DFT results

WMoAl2N4 (#156); DFT (r2SCAN); unit cell volume: 88.98 Å³; number of formula units Z: 1
Cs2LiGaF6 (#164); r²SCAN+rVV10; unit cell volume: 164.2 Å³; number of formula units Z: 1